DFT results

Task: estimate the DFT (PBEsol) result for PbGe<sub>5</sub> (No. 44).
Answer: conventional cell volume (12 atoms) 305.9 Å³

Q: What does DFT (PBEsol) give for LaLi5F8 (I-4m2)?
A: The conventional cell volume is 306.4 Å³ and the number of formula units Z is 2.

Task: estimate the r2SCAN meta-GGA result for Fe<sub>4</sub>Pt<sub>5</sub> (No. 139).
Answer: conventional cell volume 255.8 Å³ and number of formula units Z 2

Task: estimate the optB86b-vdW result for TaCoPtZn (No. 119).
Answer: conventional cell volume 112.3 Å³ and number of formula units Z 2

Task: estimate the r²SCAN+rVV10 result for LiGeTe<sub>2</sub> (No. 2).
Answer: conventional cell volume (24 atoms) 679.0 Å³

Task: estimate the DFT (PBE) result for TaSiC<sub>2</sub> (No. 156).
Answer: conventional cell volume (8 atoms) 99.70 Å³ and volume per atom 12.46 Å³

Q: What does DFT (PBEsol) give for CrF<sub>2</sub> (No. 14)?
A: The conventional cell volume (Z = 2) is 78.00 Å³ and the volume per atom is 13.00 Å³.

Task: estimate the r2SCAN meta-GGA result for La<sub>2</sub>Y<sub>2</sub>BiSb (No. 74).
Answer: conventional cell volume 770.3 Å³ and number of atoms in the cell 24

Q: What does PET-OMat-S+D3(BJ) (machine-learned potential) give for HfO2 (P42/nmc)?
A: The conventional cell volume (Z = 2) is 66.14 Å³.

Task: estimate the optB88-vdW result for C2Cl4S2 (P21/c).
Answer: conventional cell volume (16 atoms) 345.5 Å³

Task: estimate the revTPSS result for Sr<sub>3</sub>InO (No. 221).
Answer: conventional cell volume (5 atoms) 140.6 Å³ and volume per atom 28.12 Å³

Task: estimate the DFT (PBEsol) result for CaHgO2 (P63/mmc).
Answer: conventional cell volume 135.9 Å³ and number of atoms in the cell 8

Task: estimate the r²SCAN+D3(BJ) result for NbV<sub>3</sub>S<sub>10</sub> (No. 6).
Answer: conventional cell volume 292.8 Å³ and number of atoms in the cell 14

Q: What does CHGNet 0.3.0 (machine-learned potential) give for MoB3 (R-3m)?
A: The conventional cell volume (hexagonal axes) is 222.9 Å³, the number of formula units Z is 6 and the volume per atom is 9.288 Å³.

Q: What does r2SCAN meta-GGA give for V<sub>12</sub>FeGe<sub>3</sub> (No. 47)?
A: The conventional cell volume is 209.1 Å³ and the number of formula units Z is 1.

Task: estimate the SevenNet-l3i5 (machine-learned potential) result for Ag<sub>2</sub>CdSiSeTe<sub>3</sub> (No. 8).
Answer: conventional cell volume (16 atoms) 494.4 Å³

Task: estimate the r²SCAN+rVV10 result for cubic CePd₃Se₄ (Pm-3n).
Answer: conventional cell volume 344.8 Å³ and number of atoms in the cell 16

Q: What does DFT (PBEsol) give for Mg<sub>6</sub>S<sub>4</sub>TeSe (No. 143)?
A: The conventional cell volume is 295.7 Å³, the number of formula units Z is 1 and the volume per atom is 24.64 Å³.

Task: estimate the r²SCAN+U result for CoSbO4 (F222).
Answer: conventional cell volume (Z = 4) 289.9 Å³ and volume per atom 12.08 Å³

Task: estimate the r2SCAN meta-GGA result for AgAuCdSiS4 (I-4).
Answer: conventional cell volume (Z = 2) 352.9 Å³

Q: What does LAK give for LiFePO4 (Pnma)?
A: The conventional cell volume is 294.0 Å³ and the number of formula units Z is 4.

Q: What does r²SCAN+rVV10 give for BSe2 (P21/c)?
A: The conventional cell volume is 574.3 Å³ and the number of formula units Z is 8.

Task: estimate the r2SCAN meta-GGA result for β-AgVO<sub>3</sub> (No. 8).
Answer: conventional cell volume (40 atoms) 498.8 Å³

Task: estimate the HSE06 hybrid DFT result for InGa<sub>3</sub>AsP<sub>3</sub> (No. 160).
Answer: conventional cell volume (hexagonal axes, 24 atoms) 535.8 Å³ and volume per atom 22.32 Å³